Calculated properties

We ran r2SCAN+D3(BJ) on orthorhombic In₂Sr₄PN [Amm2] and found that its cell volume is 469.9 Å³ and its number of formula units Z is 2.
When tetragonal SrB₂Te₄ [I422] is calculated with PET-OMat-S (machine-learned potential), the cell volume (14 atoms) is 408.5 Å³.
When orthorhombic PbNb₅ [Cmmm] is calculated with OFR2, the cell volume (12 atoms) is 221.8 Å³ and the volume per atom is 18.48 Å³.
We ran LDA on hexagonal ZrNbN₂ [P6̄m2] and found that its cell volume is 43.41 Å³ and its number of formula units Z is 1.
We ran SevenNet-0 (machine-learned potential) on monoclinic In₂PdAu [Pm] (remark: doubtful) and found that its cell volume (4 atoms) is 81.16 Å³.
When orthorhombic Cu₃PtY₂La₂ [Pmm2] is calculated with r2SCAN+rVV10, the cell volume (Z = 1) is 185.0 Å³.
When orthorhombic NiPtSi₂ [Pmc2₁] is calculated with r2SCAN, the cell volume (8 atoms) is 107.7 Å³.
We ran MACE-MPA-0 (machine-learned potential) on orthorhombic PtCoFe [Imm2] and found that its cell volume is 78.99 Å³ and its number of formula units Z is 2.
When WC-type molybdenum mononitride [P6̄m2] is calculated with PET-OMat-S (machine-learned potential), the cell volume (Z = 1) is 20.35 Å³.
We ran RPBE on bcc iron and found that its cell volume is 23.44 Å³ and its number of atoms in the cell is 2.
When orthorhombic Mg₄LaCa [Immm] is calculated with vdW-DF-C09, the cell volume (12 atoms) is 336.4 Å³ and the volume per atom is 28.03 Å³.
We ran r2SCAN on K2Pd2Ge [Immm] and found that its cell volume is 249.9 Å³ and its number of atoms in the cell is 10.
We ran r2SCAN on tetragonal MoPbRa₂O₆ [I4/m] and found that its cell volume is 332.4 Å³ and its number of formula units Z is 2.
When monoclinic PdK₂O₃ [C2/m] is calculated with r2SCAN+D3(BJ)-ATM, the cell volume (24 atoms) is 333.6 Å³.
When WNb3 [Pmma] is calculated with PBEsol, the cell volume (Z = 2) is 135.5 Å³.
We ran PBEsol on orthorhombic TaZrSi [Pnma] and found that its cell volume (12 atoms) is 210.8 Å³.